Al2Ga8Zn [C2/m] was studied in DFT (r2SCAN), where its Vzz(Zn) equals 1.33 ×10²¹ V/m², its η of the EFG at Zn equals 0.99, its magnitude of CQ(Zn) equals 3.91 MHz, its highest ν_NQR(Zn) equals 1.04 MHz, its Vzz(Al) equals -0.48 ×10²¹ V/m² and its η of the EFG at Al equals 0.67.
Within r²SCAN+U, Ba3Ti20O40 [C2/m] is found to have an energy above the hull (EAH) of 0.0 meV per atom and a crystal density of 4.36 g/cc.
Within DFT (r2SCAN), Ti5B2Sb [I4/mcm] is found to have a B magnetic moment of -0.04 Bohr magnetons.
P63/mmc V2GaC(0001) on C2/m As2Te3(100) was studied in r²SCAN+rVV10, where its d_min (film–substrate) equals 2.44 Å and its interfacial dipole energy equals 0.54 eV.
beta-ZnP2O6 was studied in DFT (r2SCAN), where its Raman shift of the strongest line equals 1206 1/cm, its Raman peak area percent (strongest line) equals 20, its Raman scattering efficiency S of the strongest mode equals 33 ×10⁻⁹ per cm per sr, its spectrally integrated Raman efficiency (all bands) equals 160 ×10⁻⁹ per cm per sr and its orientationally averaged clamped-ion permittivity equals 2.48.
Within DFT (r2SCAN), ThCa2H8 [Immm] is found to have an effective mass of electrons of 0.79 mₑ.
Within DFT (r2SCAN), GaNa3S3 [P21/c] is found to have a Vzz(Ga) of 5.15 ×10²¹ V/m², a η of the EFG at Ga of 0.62, a magnitude of CQ(Ga) of 21.3 MHz and a highest ν_NQR(Ga) of 11.3 MHz.
Within DFT (r2SCAN), Zn2IrMn [P4/mmm] is found to have an electronic density of states N(EF) with SO coupling of 0.45 per eV per atom and a cohesion energy calculated with SO coupling of 3.42 eV/atom.
Na4VS4 [I-42m] was studied in r²SCAN+rVV10, where its ab-plane effective electron mass equals 8.9 mₑ and its effective electron mass in the c direction equals 3.1 mₑ.
Within DFT (r2SCAN), RhNb4 [Fmmm] is found to have a product of resistivity and electron mean free path along the least favourable axis of 12.7 ×10⁻¹⁶ Ω m².
SnMnLa2Se5 [Cmc21] was studied in r²SCAN+rVV10, where its Bader volume averaged over La sites equals 21.8 Å^3, its Bader volume averaged over Mn sites equals 13.8 Å^3, its Bader volume averaged over Sn sites equals 23.8 Å^3 and its Bader volume averaged over Se sites equals 30.5 Å^3.
Ga2Sc6CO [P4/mmm] was studied in DFT (r2SCAN), where its C 2p electron count per atom (filled states) equals 3.5, its occupied C 2p band centre relative to EF equals -2.94 eV, its O 2p electron count per atom (filled states) equals 4.9 and its occupied O 2p band centre relative to EF equals -7.13 eV.
Within PET-OMat-S (machine-learned potential), AlZnScO4 [R3m] ([0001] axis strained uniaxially by -1.2%) is found to have a direction-averaged lattice contribution to the thermal conductivity at 300 K of 11.38 W m⁻¹ K⁻¹, a lattice contribution to the thermal conductivity normal to the c axis at 300 K of 14.31 W m⁻¹ K⁻¹, a lattice thermal conductivity κL along c at 300 K of 5.518 W m⁻¹ K⁻¹ and an average κL at 300 K (isotopically pure) of 11.61 W m⁻¹ K⁻¹.
BeMgSiO4 [Pnma] was studied in DFT (r2SCAN), where its total magnetic moment per atom equals 0.00 Bohr magnetons per atom.
cubic perovskite TaKO3 (+2% biaxial strain in (110), no Poisson relaxation) was studied in DFT (r2SCAN) (remark: doubtful), where its harmonic mean of the directional hole effective masses equals 1.520 mₑ.
ordered Hf1.5Zr0.5N [C2/m] was studied in DFT (r2SCAN), where its crystal density equals 11.55 g/cc, its energy above the lowest-energy combination of other phases equals 9 meV per atom, its energy of cohesion equals 7.13 eV/atom and its density of states at the Fermi level equals 0.76 per eV per atom.
Within DFT-PBEsol, tetragonal SrHfO3 [I4/mcm] (+3% biaxial strain in the (001) plane, other dimensions held) (remark: without LO-TO splitting) is found to have an ω_max(Γ) of 779 1/cm.
Pt6TaHf [P63/mmc] was studied in DFT-PBEsol, where its bulk modulus B0 equals 275 GPa.
Within derived from HSE06, and from the study of self-trapping (r²SCAN, with the carrier's self-interaction removed), with any spin-orbit correction, V2K4O7 [P212121] is found to have a computed Eg (incl. any SOC shift) − small electron polaron level depth of 3.45 eV.
Au4Cu [C2/m] was studied in DFT (r2SCAN), where its ε2^inter(3 eV) equals 7.1 and its ε2^inter(5 eV) equals 4.9.
Within DFT (r2SCAN), CePt2In2 [P21/m] is found to have a total magnetic moment per atom of 0.00 Bohr magnetons per atom.
a (001)-oriented CuFe2Ge2 surface [Pmma] (top layer half a layer of Cu, then Fe) was studied in DFT (r2SCAN), where its surface energy γ equals 1.67 J/m2.
C5H6AgN3O3 [P1] was studied in r²SCAN+rVV10, where its shortest N–H bond length equals 1.01 Å, its shortest C–H bond length equals 1.08 Å, its shortest O–N bond length equals 1.24 Å, its shortest C–N bond length equals 1.34 Å, its dNN(C–C) equals 1.38 Å and its shortest Ag–N bond length equals 2.18 Å.
Within r²SCAN+rVV10 shifted to the HSE06 gap, C26H34N4O6S2 [P-1] is found to have a direct optical absorption onset E_onset at 1 μm⁻¹ of 4.27 eV, a computed absorption edge offset above Eg of 0.01 eV, a direct optical absorption onset E_onset at 10 μm⁻¹ of 4.31 eV, an absorption coefficient at 589 nm from direct transitions of 0.00 per μm and a maximum theoretical PV efficiency for a 0.5-micrometer-thick absorber (direct absorption only) of 0.0 %.